* UY2Na3Se6 (C2/m, No. 12): r²SCAN+rVV10 calculated least direct gap 0.29 eV, calculated band gap with spin-orbit coupling 0.09 eV
* SrIrSi (P4/nmm): r²SCAN+rVV10 shear modulus 38.2 GPa, Young's modulus 89.1 GPa, Poisson ratio 0.17, density 7.09 g/cm³, hydrostatic bulk modulus 26.2 GPa, universal anisotropy index 4.7